Simulation summary

Crystal; Space group; System; Functional; Remark; Configurational energy relative to the ordered P1 structure containing 67% unlike pairs [meV per atom]
Zr3S2Te2Se2; P1; P1 order with 40% unlike pairs; HSE06+D3(BJ); doubtful: it includes the strain energy of another functional's geometry; -0.708